Calculated properties

Compound & Symmetry & System & Functional & Seebeck coefficient at 900 K (doping 1e+18 per cm³) [μV/K] & Seebeck coefficient at 900 K (doping 1e+19 per cm³) [μV/K] & Seebeck coefficient at 900 K (doping 1e+20 per cm³) [μV/K] & Seebeck coefficient at 900 K (doping 1e+21 per cm³) [μV/K] \\
\hline
WInLaO6 & P-31c & negative charge carriers (e⁻) & HSE06+SOC & -661 & -463 & -272 & -113 \\